Computed values

When Sc3Ru2Rh in P4/mmm is calculated with DFT-r2SCAN, the conventional cell volume (6 atoms) is 98.04 Å³.

We ran MACE-MPA-0 (machine-learned potential) on trigonal PbHg$_{2}$S$_{3}$ in P3m1 and found that its conventional cell volume (Z = 1) is 179.7 Å³.

We ran r2SCAN+rVV10 on orthorhombic barium uranate in Pbcm and found that its conventional cell volume is 384.0 Å³ and its number of atoms in the cell is 24.

When hexagonal BaRh$_{2}$In in P6$_{3}$/mmc is calculated with r2SCAN+D3(BJ)-ATM, the conventional cell volume is 204.5 Å³ and the number of atoms in the cell is 8.

We ran optB86b-vdW on SrHSeBr in C2/m and found that its conventional cell volume is 466.1 Å³ and its number of atoms in the cell is 16.

We ran PET-OMat-S (machine-learned potential) on NbSn2 in Fddd and found that its conventional cell volume (48 atoms) is 1096 Å³.

We ran r2SCAN+rVV10 on monoclinic C$_{12}$H$_{9}$ClN$_{2}$O$_{4}$S in Cc and found that its conventional cell volume (116 atoms) is 1225 Å³.

When bcc tungsten is calculated with vdW-DF2, the conventional cell volume (2 atoms) is 34.06 Å³.

When Ca2Cu4AsP3 in P-4m2 is calculated with DFT-r2SCAN, the conventional cell volume (10 atoms) is 161.5 Å³ and the volume per atom is 16.15 Å³.

We ran DFT-r2SCAN on HfNb3 in P-6m2 and found that its conventional cell volume (Z = 1) is 77.20 Å³.

When orthorhombic K$_{2}$Na$_{2}$MgZn$_{3}$P$_{4}$ in Fmm2 is calculated with PET-MAD-S 1.6 (machine-learned potential), the conventional cell volume is 1034 Å³ and the number of formula units Z is 4.

When Pt2CuAg in R-3m is calculated with r2SCAN+rVV10, the conventional cell volume (hexagonal axes) is 175.4 Å³ and the number of atoms in the cell is 12.

We ran r2SCAN+rVV10 on tetragonal Na$_{3}$Ga$_{3}$SiSe$_{8}$ in P4/nbm and found that its conventional cell volume is 725.7 Å³ and its number of formula units Z is 2.

We ran MS-B86bl on tetragonal AgZnNbO$_{4}$ in I$\bar{4}$ and found that its conventional cell volume (Z = 2) is 240.5 Å³.

When tetragonal Fe$_{4}$CoPt$_{5}$ in P4/mmm is calculated with EAM (force field), the conventional cell volume (Z = 1) is 128.5 Å³.

We ran TM on orthorhombic Ti$_{4}$C$_{3}$N in Cmmm and found that its conventional cell volume is 158.6 Å³ and its number of formula units Z is 2.

When hexagonal BaMn$_{6}$Ni$_{2}$Al$_{3}$ in P6/mmm is calculated with DFT-PBE, the conventional cell volume is 205.7 Å³ and the number of atoms in the cell is 12.

When SrSb2 in P21/m is calculated with r2SCAN+rVV10, the conventional cell volume is 191.0 Å³, the number of formula units Z is 2 and the volume per atom is 31.84 Å³.

When Cs2NaGdCl6 in Fm-3m is calculated with r2SCAN+rVV10, the conventional cell volume (40 atoms) is 1222 Å³.

When orthorhombic Cs$_{7}$Au$_{5}$O$_{2}$ in Immm is calculated with DFT-r2SCAN, the conventional cell volume is 1004 Å³, the number of atoms in the cell is 28 and the volume per atom is 35.86 Å³.

We ran DFT-r2SCAN on MnAl4 in I4/m and found that its conventional cell volume (10 atoms) is 148.3 Å³.

We ran DFT-r2SCAN on Pd2CuZn5 in I4/mmm and found that its conventional cell volume is 217.6 Å³ and its number of formula units Z is 2.

We ran DFT-PBEsol on orthorhombic TaIr in Cmmm and found that its conventional cell volume is 125.9 Å³ and its number of atoms in the cell is 8.

When In2Ge3O2 in P-421m is calculated with DFT-r2SCAN, the conventional cell volume is 293.7 Å³ and the number of atoms in the cell is 14.